Computed values

Q: What does DFT-r2SCAN give for Ti2IrH2 in I4/mmm?
A: The magnetic moment is 0.00 μB/formula unit.

Task: estimate the DFT-PBE result for Cs2CuCl4 in Pnma (remark: in its own antiferromagnetic order).
Answer: magnetic moment 0.00 μB/formula unit

Q: What does r²SCAN+rVV10 give for CsCe(BO3)(CO3) in P-1?
A: The magnetic moment is 0.00 μB/formula unit.

Task: estimate the r²SCAN+rVV10 result for MnSbS3 in C2/m.
Answer: magnetic moment 0.00 μB/formula unit